r2SCAN+D3(BJ) run on ZrTeHI [R3m] finished: unit cell volume (hexagonal axes, Z = 3) = 275.2 Å³
DFT (r2SCAN) run on NiCa2N2 [I4/mmm] finished: unit cell volume = 153.0 Å³, number of atoms in the cell = 10, volume per atom = 15.30 Å³
DFT-PBE run on indium(III) antimonide finished: unit cell volume (Z = 4) = 292.2 Å³
DFT-PBE run on Cu2ZnSnS4 [I-4] finished: unit cell volume = 328.0 Å³, number of atoms in the cell = 16
MACE-MPA-0 (machine-learned potential) run on Ga3YN4 [Cmmm] finished: unit cell volume (16 atoms) = 177.5 Å³
DFT-PBEsol run on ZrNiAl [P-62m] finished: unit cell volume (Z = 3) = 140.1 Å³
DFT (r2SCAN) run on TiCu2Te3 [C2/m] finished: unit cell volume = 569.3 Å³, number of formula units Z = 4
DFT (r2SCAN) run on CuFe2Zr [R-3m] finished: unit cell volume (hexagonal axes, Z = 9) = 511.9 Å³
DFT-PBEsol run on InNaS [Cmcm] finished: unit cell volume (Z = 4) = 294.8 Å³
PET-OMat-S (machine-learned potential) run on Sc2BN3 [P63mc] finished: unit cell volume = 144.2 Å³, number of atoms in the cell = 12, volume per atom = 12.01 Å³
DFT-PBEsol run on W2V5Ti [I4/mmm] finished: unit cell volume (Z = 2) = 223.6 Å³
DFT (r2SCAN) run on B2 ruthenium monosilicide finished: unit cell volume (2 atoms) = 24.86 Å³, volume per atom = 12.43 Å³